According to r2SCAN+rVV10, ordered Ba0.5Sr0.5PdAs [P-3m1] has a bare plasma frequency ω_pl of 4.52 eV, an rms Fermi velocity ⟨v_F²⟩^(1/2) of 5.30 ×10⁵ m/s, a ρ_0λ product of 17.1 ×10⁻¹⁶ Ω m², a minimum unscreened plasma frequency of 1.04 eV, a largest principal plasma frequency of 5.49 eV and a best-axis ρλ of 12.2 ×10⁻¹⁶ Ω m².
According to r2SCAN+rVV10, Ag5MnCl12 [C2/m] has a bare plasma frequency ω_pl of 0.24 eV, an rms Fermi velocity ⟨v_F²⟩^(1/2) of 0.75 ×10⁵ m/s, a ρ_0λ product of 688 ×10⁻¹⁶ Ω m², a minimum unscreened plasma frequency of 0.13 eV, a largest principal plasma frequency of 0.32 eV and a best-axis ρλ of 420 ×10⁻¹⁶ Ω m².
At the r²SCAN level, Ba5Au2Sn [I4/mcm] shows a bare plasma frequency ω_pl of 1.57 eV, an rms Fermi velocity ⟨v_F²⟩^(1/2) of 2.19 ×10⁵ m/s, a ρ_0λ product of 48.3 ×10⁻¹⁶ Ω m², a minimum unscreened plasma frequency of 1.18 eV, a largest principal plasma frequency of 1.73 eV and a best-axis ρλ of 41.5 ×10⁻¹⁶ Ω m².
According to r²SCAN, Ag3Au2Ga [Pmm2] has a bare plasma frequency ω_pl of 6.55 eV, an rms Fermi velocity ⟨v_F²⟩^(1/2) of 10.6 ×10⁵ m/s, a ρ_0λ product of 12.8 ×10⁻¹⁶ Ω m², a minimum unscreened plasma frequency of 5.97 eV, a largest principal plasma frequency of 7.10 eV and a best-axis ρλ of 11.4 ×10⁻¹⁶ Ω m².
At the r²SCAN level, Nb4GaC3 [P63/mmc] shows a bare plasma frequency ω_pl of 3.52 eV, an rms Fermi velocity ⟨v_F²⟩^(1/2) of 4.61 ×10⁵ m/s, a ρ_0λ product of 19.2 ×10⁻¹⁶ Ω m², a minimum unscreened plasma frequency of 2.87 eV, a largest principal plasma frequency of 3.80 eV and a best-axis ρλ of 16.7 ×10⁻¹⁶ Ω m².
At the r²SCAN level, MgCu2Si [Cmcm] shows a bare plasma frequency ω_pl of 5.87 eV, an rms Fermi velocity ⟨v_F²⟩^(1/2) of 7.46 ×10⁵ m/s, a ρ_0λ product of 11.6 ×10⁻¹⁶ Ω m², a minimum unscreened plasma frequency of 5.38 eV, a largest principal plasma frequency of 6.45 eV and a best-axis ρλ of 10.7 ×10⁻¹⁶ Ω m².
At the r2SCAN+rVV10 level, Ba2AgO [P21/c] shows a bare plasma frequency ω_pl of 2.18 eV, an rms Fermi velocity ⟨v_F²⟩^(1/2) of 3.15 ×10⁵ m/s, a ρ_0λ product of 35.7 ×10⁻¹⁶ Ω m², a minimum unscreened plasma frequency of 0.86 eV, a largest principal plasma frequency of 3.12 eV and a best-axis ρλ of 17.6 ×10⁻¹⁶ Ω m².
According to r2SCAN+rVV10, Cs2Zn3GeAs4 [C222] has a bare plasma frequency ω_pl of 0.74 eV, an rms Fermi velocity ⟨v_F²⟩^(1/2) of 2.54 ×10⁵ m/s, a ρ_0λ product of 264 ×10⁻¹⁶ Ω m², a minimum unscreened plasma frequency of 0.23 eV, a largest principal plasma frequency of 0.89 eV and a best-axis ρλ of 189 ×10⁻¹⁶ Ω m².